Mn8Ge (Fmmm) was studied in r²SCAN+rVV10, where its E_f equals -0.1 eV/atom.
MnBr2Cl2 (C2/c) was studied in r²SCAN with spin–orbit coupling, where its magnetic anisotropy constant K equals 0.37 MJ/m³ and its E_MAE equals 0.33 meV per magnetic atom.
YCuS2 (yttrium copper sulfide) (P21/c) was studied in r²SCAN shifted to the HSE06 gap, where its calculated onset–gap separation (E_onset − E_gap) equals 0.05 eV, its optical absorption edge at 10 μm⁻¹ (direct transitions only) equals 2.89 eV, its linear absorption coefficient (direct transitions, 589 nm) equals 0.00 per μm and its theoretical maximum power conversion efficiency of a 0.5 μm thick solar cell from direct absorption equals 15.8 %.
Within DFT-r2SCAN, AuBiAs (gold bismuth arsenide) (P3m1) is found to have a NN Au–As separation of 2.64 Å and a NN Au–Bi separation of 2.89 Å.
Within DFT-r2SCAN, Rh2HfGe (rhodium hafnium germanide) (Cmcm) is found to have a density of states at the Fermi energy including spin-orbit interaction of 0.49 per eV per atom.
Within DFT-r2SCAN, BaCaMnO4 (I4mm) (+1% uniaxial strain along [001]) is found to have an average volume per atom of 13 Å3/atom.
InSnSb9 (R3m) was studied in r²SCAN+rVV10, for the best-conducting or the mean polarisation (remark: above a zero of ε1 at 0.14 eV that is too damped to count), where its energy of the lowest-lying plasmon mode for the most conducting or the mean polarization equals 14.80 eV.
ordered NaSn0.5Ge0.5P (P3m1) was studied in r²SCAN with spin–orbit coupling, where its spin splitting ΔE_VB equals 7 meV and its SOC-induced conduction-band spin splitting equals 24 meV.